{"formula": "BaAg₂Se₂", "sg": "P3̄m1", "case": "holes", "xc": "r²SCAN+SOC", "remark": "The undoped crystal's own electrons and holes change the coefficient by 10 μV/K or more up to 10¹⁸ per cm³ at 900 K, and the second set's often at heavier doping and lower temperature too. Those values hang on the gap, and on giving electrons and holes the same relaxation time. r2SCAN usually makes a gap too narrow. HSE06 gives these bands a gap of 1.50 eV", "maximum power factor divided by relaxation time at 300 K with a Seebeck coefficient magnitude of at least 100 μV/K [×10¹⁰ W/(m K² s)]": 6.6}
{"formula": "amorphous O₆₀Y₄₀", "case": "H interstitial defect", "xc": "HSE06 hybrid DFT", "remark": "this method failed its lab check; a learned potential made the glass", "CTL standard deviation across sites, (+1/0), relative to E_VBM [eV]": 0.37, "CTL standard deviation across sites, (0/-1), relative to E_VBM [eV]": 0.26, "CTL standard deviation across sites, (+1/-1), relative to E_VBM [eV]": 0.20}
{"formula": "SrPt₂As₂", "sg": "P4/nmm", "xc": "r2SCAN meta-GGA", "EFG tensor eigenvalue Vzz for Sr [×10²¹ V/m²]": -0.59, "EFG asymmetry parameter η at the Sr site": 0.00, "abs(CQ) for Sr [MHz]": 4.37, "max. NQR freq. (Sr) [MHz]": 0.728}
{"formula": "NaB₃O₅", "sg": "P2₁/c", "xc": "revPBE", "heat of formation [eV/atom]": -2.28, "expt.": "formation enthalpy -2299.1 kJ/mol, or -2.6476 eV/atom (monoclinic, 298 K)"}
{"formula": "amorphous Al₂O₃–P₂O₅–SiO₂–B₂O₃ (61.3 mol% Al₂O₃, 12.6 mol% P₂O₅, 19.8 mol% SiO₂, 6.3 mol% B₂O₃)", "xc": "r²SCAN+rVV10", "remark": "a learned potential made the glass", "gravimetric density [g/cm^3]": 2.781, "elastic modulus (E) [GPa]": 102.703, "mean cationic coordination number ⟨CN⟩": 4.244, "mean nearest-neighbour bond distance [angstrom]": 1.724, "formation energy relative to the pure elements [eV/atom]": -3.001}
{"formula": "TlMgVBr₆", "sg": "C2", "xc": "r²SCAN+U+rVV10 shifted to the HSE06 gap", "principal refractive index at 589 nm (32° from a)": 2.09, "RI at 589 nm (along b)": 2.13, "refractive index at 33° from [001] at a wavelength of 589 nm": 2.24}
{"formula": "amorphous Ge34As20Se46", "xc": "r2SCAN meta-GGA", "remark": "a learned potential made the glass", "low-frequency dielectric constant": 13.545}
{"formula": "CrIn4", "sg": "Im-3m", "case": "u: 6.2, j: 0.76, double counting: fixed, bands: pbesol, kelvin: 600", "xc": "PBEsol+DMFT at 600 K with U = 6.2 eV, J = 0.76 eV and a fixed double counting", "magnetic-ion contribution to the states at the poorer edge of the DMFT gap (0 if there is no gap or a wide band sets it) [%]": 0.00}
{"formula": "La₃Zn₂In₃", "sg": "Cmcm", "xc": "r2SCAN meta-GGA", "Im ε_inter at ħω = 0.5 eV": 54, "Im ε_inter at ħω = 0.75 eV": 42, "Im ε_inter at ħω = 1 eV": 33, "Im ε_inter at ħω = 1.25 eV": 31, "Im ε_inter at ħω = 1.5 eV": 26, "Im ε_inter at ħω = 2 eV": 22}
{"formula": "La₆Co₂Pt", "sg": "P3̄1m", "case": "same cell size and shape as La₆Co₂Ni", "xc": "HSE06 hybrid DFT", "calculated bandgap energy [eV]": 0.00}
{"formula": "ScTaIr₂Sb₂", "sg": "Pmn2₁", "xc": "r2SCAN meta-GGA", "shear elastic modulus [GPa]": 74.7, "elastic modulus (E) [GPa]": 194, "Poisson coefficient": 0.30, "volumetric mass density [g/cm^3]": 11.6, "bulk modulus [GPa]": 162, "universal elastic anisotropy index": 0.04}
{"formula": "Rb2PaMoO6", "sg": "I4/mmm", "xc": "r2SCAN meta-GGA", "Rb 4p orbital occupancy per atom": 5.9, "barycentre of the filled part of the Rb 4p band referenced to the valence band edge Ev [eV]": -10.54, "Pa 6d orbital occupancy per atom": 1.7, "barycentre of the filled part of the Pa 6d band referenced to the valence band edge Ev [eV]": -4.71, "Pa 5f orbital occupancy per atom": 1.6, "barycentre of the filled part of the Pa 5f band referenced to the valence band edge Ev [eV]": -3.51}
{"formula": "Sr₃LaTa₃O₁₂", "sg": "R3m", "case": "electrons", "xc": "r²SCAN+SOC", "peak τ-scaled power factor σS²/τ at 300 K [×10¹⁰ W/(m K² s)]": 10, "peak τ-scaled power factor σS²/τ at 600 K [×10¹⁰ W/(m K² s)]": 27, "peak τ-scaled power factor σS²/τ at 900 K [×10¹⁰ W/(m K² s)]": 39}
{"formula": "SrAuIn6", "sg": "P4/mmm", "xc": "r2SCAN meta-GGA", "EFG tensor eigenvalue Vzz for Sr [×10²¹ V/m²]": 2.25, "EFG asymmetry parameter η at the Sr site": 0.00, "abs(CQ) for Sr [MHz]": 16.6, "max. NQR freq. (Sr) [MHz]": 2.77}
{"formula": "Mg3Sb2", "sg": "Ia-3", "xc": "r²SCAN+rVV10", "heat of formation [eV/atom]": -0.49, "expt.": "Mg3Sb2 (P-3m1): formation enthalpy -300.1 kJ/mol"}
{"formula": "cubic Au(111)/monoclinic HfZrO₄(102) [ferroelectric hafnia (210)] interface", "xc": "r²SCAN+rVV10", "smallest cross-interface atomic separation [angstrom]": 2.23, "interface dipole Δ [eV]": 0.569}
{"formula": "LaY3Au4", "sg": "R-3m", "xc": "r2SCAN meta-GGA", "ħω_p (intraband, unscreened) [eV]": 4.17, "lowest of the three principal unscreened plasma energies [eV]": 4.10, "lowest-energy plasmon [eV]": 12.01, "Q_LSP (−ε′/ε″) at 633 nm": 0.43, "percentage of solar radiation absorbed by an opaque slab [%]": 38, "luminous transmittance of a 10 nm thick film [%]": 41}
{"formula": "TeSe₅", "sg": "C2", "case": "(100) surface plane, 21.1 Å thick", "xc": "rev-vdW-DF2", "remark": "doubtful: it includes the strain energy of another functional's geometry", "surface formation energy [J/m²]": 0.47}
{"formula": "SrAu₉In₂", "sg": "R3̄m", "xc": "r2SCAN meta-GGA", "(ρλ)_max (worst transport axis) [×10⁻¹⁶ Ω m²]": 20.2}
{"formula": "TeSe₄", "sg": "Cc", "xc": "r²SCAN+D4", "volumetric mass density [g/cm^3]": 4.48, "energy relative to competing phases [meV/atom]": 110}
{"formula": "Sn(100) on Pd2Si(10−11) (Fe2P structure)", "xc": "r²SCAN+rVV10", "W_sep [J/m²]": 1.85, "Wad (capped at 2γ_metal) [J/m²]": 1.19, "contact angle θ [°]": 0, "equilibrium interfacial distance d0 [angstrom]": 1.70}
{"formula": "cubic Sc₂O₃", "xc": "vdW-DF2", "c33 [GPa]": 256, "c44 [GPa]": 82.8, "c66 [GPa]": 82.8}
{"formula": "ZrMoO₄", "sg": "I4₁/amd", "xc": "r²SCAN+U shifted to the HSE06 gap", "energy at which direct absorption first reaches 1 per micrometre [eV]": 3.56, "calculated optical absorption onset relative to Eg [eV]": 0.54, "energy at which direct absorption first reaches 10 per micrometre [eV]": 4.39, "direct contribution to the absorption coefficient at 589 nm [per μm]": 0.00, "ideal solar cell efficiency for a 0.5 μm thick absorber with direct absorption only [%]": 0.8}
{"formula": "B-Ta₂O₅", "case": "Au interstitial defect", "xc": "r²SCAN with HSE06 band edges", "remark": "further charges may be stable", "unpaired-spin count for q = +4": 1, "unpaired-spin count for q = +3": 0.00, "unpaired-spin count for q = +1": 0.00}